Computed values

AgSc3O in I4/mcm, #140 was studied in r2SCAN+rVV10, where its rigidity modulus equals 65 GPa and its E-modulus equals 163 GPa.

Within DFT-r2SCAN, Ca9In4N in I4/m is found to have a rigidity modulus of 12.7 GPa, an E-modulus of 33.6 GPa, a Poisson's ratio of 0.32, a mass per unit volume of 3.33 g cm⁻³, a bulk modulus (K) of 32.0 GPa and a universal anisotropy index (5G_V/GR + KV/KR − 6) of 5.3.

Within DFT-r2SCAN, In5Cu in I4/mcm, #140 is found to have an unscreened Drude ħω_p of 6.40 eV, a minimum principal-axis bare plasma energy ħω_p,min of 5.66 eV, a lowest plasmon excitation energy of 11.58 eV, a −ε1/ε2 at 633 nm of 1.7, a solar absorptance αs (opaque) of 15 % and a luminous transmittance T_lum for a 10 nm thin film of 14 %.

La6GeAs5 in C2/m, #12 was studied in r2SCAN+rVV10, where its rigidity modulus equals 35.0 GPa, its E-modulus equals 89.8 GPa, its Poisson's ratio equals 0.28, its mass per unit volume equals 6.00 g cm⁻³, its bulk modulus (K) equals 68.9 GPa and its universal anisotropy index (5G_V/GR + KV/KR − 6) equals 1.1.